monoclinic Ga$_5$Ni$_2$Ti$_4$ [P2/m, No. 10]
functional: r2SCAN
B$_0$: 130 GPa

cubic Cd$_4$Pt [Im$\bar{3}$m, No. 229]
functional: r2SCAN
B$_0$: 75 GPa

cubic SnLa$_3$ [Pm$\bar{3}$m, No. 221]
functional: r2SCAN
B$_0$: 41 GPa

trigonal Sc$_2$YS$_3$ [P$\bar{3}$m1, No. 164]
functional: PET-OMat-S (machine-learned potential)
B$_0$: 96 GPa